Computed values

formula, symmetry, functional, result
trigonal Ta2WSnTe8, P3m1, r2SCAN+rVV10, conventional cell volume 336.7 Å³; number of atoms in the cell 12
monoclinic TaNbS5, C2, PET-OMAD-S (machine-learned potential), conventional cell volume (28 atoms) 569.2 Å³
AuPTe, Cm, DFT (PBEsol), conventional cell volume 130.6 Å³; number of formula units Z 2
orthorhombic FeV2SbO8, Imm2, r2SCAN+U, conventional cell volume (Z = 2) 250.6 Å³; volume per atom 10.44 Å³